crystal, symmetry, theory, "E − E(P-6m2 order, 0% unlike pairs) [meV per atom]"
orthorhombic ordered W0.5Mo0.5S2, Pmmn, rev-vdW-DF2, -2.250